Calculated properties

Crystal & Case & Method & Remark & Metastable trap level E$_{t}$ − E$_{v}$ (3+/4+) [eV] \\
\hline
corundum (Al$_{2}$O$_{3}$) & C on the Al site neighboring N on the O site & r2SCAN & C_Al–N_O(+4) has rearranged away from the named sites & 0.82 \\